{"formula": "Na3MoO3N", "sg": "Cm", "xc": "r2SCAN+rVV10", "net magnetic moment [μB per formula unit]": 0.00}
{"formula": "monoclinic Mn2FeCo2Ni7", "sg": "Pm", "xc": "DFT (PBEsol)", "remark": "another spin order may be lower", "net magnetic moment [μB/formula unit]": 14.72}
{"formula": "cubic TiCu3", "sg": "Pm-3m", "xc": "DFT (PBEsol)", "magnetic moment [μB per formula unit]": 0.86}
{"formula": "tetragonal Na2Ru3Rh3P5", "sg": "I-4m2", "xc": "r2SCAN+rVV10", "magnetic moment [μB per formula unit]": 0.00}
{"formula": "orthorhombic Cu3VTe2Se2", "sg": "Cmm2", "xc": "r2SCAN+rVV10", "magnetic moment [μB/formula unit]": 0.00}
{"formula": "ScTiBe2Si2", "sg": "P-3m1", "xc": "r2SCAN meta-GGA", "total magnetization per formula unit [Bohr magnetons]": 0.00}
{"formula": "monoclinic Hf2ZrCrC4", "sg": "C2/m", "xc": "DFT (PBE)", "remark": "another spin order may be lower", "net moment per formula unit [μB]": 1.66}
{"formula": "tetragonal Hf2CuGaSb2", "sg": "P-4m2", "xc": "r2SCAN meta-GGA", "magnetic moment [μB/formula unit]": 0.00}
{"formula": "monoclinic Cs2Ce2PaS6", "sg": "C2/m", "xc": "r2SCAN+rVV10", "magnetic moment [μB per formula unit]": 3.00}
{"formula": "orthorhombic Zr5FeZn2", "sg": "Pbam", "xc": "r2SCAN meta-GGA", "net moment [μB/formula unit]": 0.00}
{"formula": "Hf3W2Co3B", "sg": "P63/mcm", "xc": "DFT (PBE)", "magnetic moment per formula unit [μB]": 0.00}
{"formula": "CaIn2Sb2", "sg": "R-3m", "xc": "r2SCAN+rVV10", "net moment [μB/formula unit]": 0.00}
{"formula": "orthorhombic V2TlO4", "sg": "Pnma", "xc": "r2SCAN meta-GGA", "remark": "another spin order may be lower", "total spin moment per formula unit [μB]": 3.00}
{"formula": "MoAu5", "sg": "P2/m", "xc": "DFT-LDA", "magnetic moment [μB/formula unit]": 0.00}
{"formula": "Al2GeS4", "sg": "P-3m1", "xc": "r2SCAN+rVV10", "magnetic moment [μB/formula unit]": 0.00}
{"formula": "tetragonal SrCaFe2O4", "sg": "I4/mmm", "xc": "AM05", "remark": "other calculations of this phase find no net moment", "magnetic moment [μB per formula unit]": 6.39}
{"formula": "orthorhombic CsBaBi", "sg": "Pnma", "xc": "r2SCAN meta-GGA", "total moment μ_tot [μB per formula unit]": 0.00}
{"formula": "rhombohedral Fe3Co2Al3", "sg": "R3m", "xc": "DFT (PBEsol)", "remark": "other calculations of this phase find no net moment", "total spin moment [μB per formula unit]": 3.39}
{"formula": "C15 LaOs2", "sg": "Fd-3m", "xc": "r2SCAN meta-GGA", "total magnetization per formula unit [Bohr magnetons]": 0.00}
{"formula": "Sr3La2Hf3O12", "sg": "P1", "xc": "r2SCAN+rVV10", "total magnetization per formula unit [Bohr magnetons]": 0.00}
{"formula": "Rb2Ce2MnSe6", "sg": "C2/m", "xc": "r2SCAN+rVV10", "net magnetic moment [μB/formula unit]": 5.00}
{"formula": "tetragonal BiIn2Te4", "sg": "I4/m", "xc": "r2SCAN+rVV10", "magnetic moment [μB/formula unit]": 0.00}
{"formula": "trigonal Ba3RuFe2S9", "sg": "P-3m1", "xc": "OFR2", "remark": "another spin order may be lower", "total magnetization per formula unit [Bohr magnetons]": 10.44}
{"formula": "tetragonal TaNSe", "sg": "P4/nmm", "xc": "r2SCAN+rVV10", "magnetic moment [μB per formula unit]": 0.00}
{"formula": "orthorhombic Cu2CdVS2Se2", "sg": "Fmm2", "xc": "MS-PBEl", "remark": "another spin order may be lower", "magnetic moment [μB per formula unit]": 1.00}
{"formula": "hexagonal Zr3Ta3FeGa2", "sg": "P-62m", "xc": "r2SCAN meta-GGA", "magnetic moment [μB per formula unit]": 0.00}
{"formula": "BaMgNH", "sg": "R-3m", "xc": "r2SCAN meta-GGA", "net moment [μB/formula unit]": 0.00}
{"formula": "trigonal KLi3Nb4O8", "sg": "P-3m1", "xc": "r2SCAN meta-GGA", "total magnetic moment [μB per formula unit]": 0.00}
{"formula": "Zn3HfS5", "sg": "Pmn21", "xc": "r2SCAN+rVV10", "total magnetization per formula unit [Bohr magnetons]": 0.00}
{"formula": "NiTe", "sg": "P-3m1", "xc": "r2SCAN+rVV10", "total magnetic moment [μB/formula unit]": 0.00}
{"formula": "KHgF3", "sg": "Pnma", "xc": "r2SCAN meta-GGA", "total magnetic moment per formula unit [μB]": 0.00}
{"formula": "cubic Fe2AlS4", "sg": "Fd-3m", "xc": "r2SCAN meta-GGA", "remark": "the magnetic order is undecided", "magnetic moment per formula unit [μB]": 0.00}